compound	method	plasma energy ħω_p [eV]	root-mean-square Fermi velocity [×10⁵ m/s]	product of resistivity and mean free path [×10⁻¹⁶ Ω m²]	transport spin polarisation [%]
B2 thorium monoarsenide	r²SCAN	4.24	5.74	16.2	19